Computed values

r2SCAN run on kusachiite (bismuth cuprate) finished: net magnetic moment = 0.00 μB/formula unit
r2SCAN run on Ta4W2C5 [C2/m] finished: magnetic moment = 0.00 μB per formula unit
r2SCAN run on Fe4Mn2ScSn6 [Cmmm] finished: net magnetic moment = 0.00 μB per formula unit
r2SCAN+rVV10 run on Fe5NiRh4 [P3m1] (remark: another spin order may be lower) finished: total magnetic moment = 16.71 μB per formula unit
r2SCAN run on Mg2NCl (magnesium nitride chloride) [I-42d] finished: total spin moment = 0.00 μB/formula unit
N12 run on NbO4V [C2/m] (remark: other calculations of this phase find no net moment) finished: magnetic moment per formula unit = 2.00 μB
r2SCAN+rVV10 run on NiFeAl2S5 [R3m] finished: magnetic moment = 2.00 μB per formula unit
r2SCAN+rVV10 run on Ce2O2Tl [I4/mmm] finished: magnetic moment = 0.00 μB per formula unit